Simulation summary

Within r2SCAN+rVV10, RhCuCsCl6 in C2 is found to have a total magnetic moment per atom of 0.11 μB/atom. Within r²SCAN, Co2FeTi in P4/mmm is found to have a total magnetic moment per atom of 1.39 μB/atom. MgCdCoAs2O8 in P1 (-0.8% biaxial strain in the (001) plane) was studied in r²SCAN, where its total magnetic moment per atom equals 0.23 μB/atom. Within r²SCAN, Sn2Ga2Ti in Pmmn is found to have a total magnetic moment per atom of 0.00 μB/atom.